Q: What does r2SCAN+U, scaled to measurement give for Au1 Ca1 I5 Mg1 in C2/m (ion: Mn2+)?
A: The r2SCAN+U-derived photon energy of Mn(II) emission is 1.82 eV.

Q: What does r2SCAN+U, scaled to measurement give for CaSiF6 in R-3?
A: The r2SCAN+U-derived photon energy of Mn(II) emission is 2.38 eV.

Task: estimate the r2SCAN+U, scaled to measurement result for Ga1 Mg2 O6 Sb1 in R3.
Answer: r2SCAN+U-derived photon energy of Mn(II) emission 1.78 eV